tetragonal zirconium manganese ruthenium boride (Zr2MnRu5B2) (space group P4/mbm, #127) | r2SCAN meta-GGA | DOS at the Fermi level: 0.50 per eV per atom
monoclinic Ta4NbV intermetallic (space group C2/m, #12) | r2SCAN meta-GGA | nearest-neighbour bond length d(Ta–V): 2.79 Å | nearest-neighbour bond length d(Ta–Nb): 2.82 Å
hexagonal mercuric sulfide (HgS) (space group P6_3/m, #176) | r2SCAN with spin–orbit coupling (remark: The undoped crystal's own electrons and holes change the coefficient by 10 μV/K or more up to 10¹⁸ per cm³ at 300 K, up to 10¹⁹ at 600 K and up to 10²⁰ at 900 K, and the second set's often at heavier doping and lower temperature too. Those values, of which some even have their sign reversed, hang on the gap, and on giving electrons and holes the same relaxation time. r2SCAN usually makes a gap too narrow. HSE06 gives these bands a gap of 0.67 eV) | electrical conductivity per relaxation time σ/τ of the undoped material at 300 K: 0.21 ×10¹⁸ per Ω m s | electrical conductivity per relaxation time σ/τ of the undoped material at 600 K: 1.1 ×10¹⁸ per Ω m s | electrical conductivity per relaxation time σ/τ of the undoped material at 900 K: 2.3 ×10¹⁸ per Ω m s
monoclinic OsSbS (space group P2_1/c, #14), temp. 600 K | r2SCAN meta-GGA | phonon frequency below which 50% of the heat is carried for a grain size of 100 nm: 93 1/cm | phonon frequency below which 90% of the heat is carried for a grain size of 100 nm: 147 1/cm
AgGaSn2 (space group P4/mmm) | WC | min. optical phonon freq. at Γ (imag. as negative): 42.77 1/cm
monoclinic strontium zinc titanium oxide (SrZnTi2O6) (space group C2/c, #15) | r2SCAN meta-GGA | convex hull distance ΔE_hull: 69 meV/atom | E_coh: 5.96 eV/atom | ρ_calc: 3.95 g/cm^3
Zn4CdS4Se (space group I-4) | HSE06 hybrid DFT | volume per atom: 21.6 A^3/atom
zinc-blende ZnSe, germanium incorporated on the zinc sublattice (Ge_Zn), 1 out of 16 | PET-OMat-S+D3(BJ) (machine-learned potential) | substitution energy: 1.80 eV
tetragonal CaScZn2 intermetallic (space group P4/mmm, #123) | r2SCAN meta-GGA | intensity reflection coefficient at 450 nm: 47 % | intensity reflection coefficient at 550 nm: 45 % | intensity reflection coefficient at 633 nm: 41 % | intensity reflection coefficient at 650 nm: 41 %
monoclinic tin(II) hydrogen phosphate (SnHPO4) (space group P2_1/c, #14), vacant hydrogen site (Va_H), μ_i fixed by the host's decomposition phases | r2SCAN+rVV10 with HSE06 band edges (remark: further charges may be stable) | defect formation energy at mid-gap: 0.32 eV
triclinic rubidium lead platinum oxide (Rb2Pb2Pt2O7) (space group P-1, #2) | HSE06 hybrid DFT | theoretical smallest valence-to-conduction band separation at the same k-point: 2.76 eV | ρ_calc: 8.12 g/cm^3 | signed distance to the hull of all other phases (positive above): -1 meV/atom
tetragonal MgIn4Sn5 intermetallic (space group P4/mmm, #123) | r2SCAN meta-GGA | interband imaginary permittivity ε″ at 3 eV: 5.9 | interband imaginary permittivity ε″ at 5 eV: 1.9
CdS(10-10) [P6_3mc]/Ge(111) [Fd-3m] interface | r2SCAN+rVV10 with HSE06 band edges | valence band discontinuity ΔE_v (positive if higher in the film): -2.07 eV | conduction band discontinuity ΔE_c (positive if higher in the film): -0.55 eV [experiment: the interface of Ge with CdS: valence band offset 1.72 eV (in size, average of several experiments, no intralayer), conduction band offset 0 eV (in size, amorphous Ge on cleaved CdS, photoemission)]
GaAlPAs (space group R3m), -3% uniaxial strain along [0001], other dimensions held | AM05 | theoretical band gap: 1.14 eV
orthorhombic HfTi12Sn3 intermetallic (space group Pmmm, #47) | r2SCAN meta-GGA | highest spin moment in any atom-centred sphere: 0.80 μB
Bi2Ge3Te6 (space group R3m) | r2SCAN+rVV10 | vibrational free energy at 50 K: 16 meV/atom | vibrational free energy at 100 K: 8 meV/atom | vibrational free energy at 200 K: -24 meV/atom | vibrational free energy at 298 K: -67 meV/atom | vibrational free energy at 600 K: -245 meV/atom | vibrational free energy at 1000 K: -541 meV/atom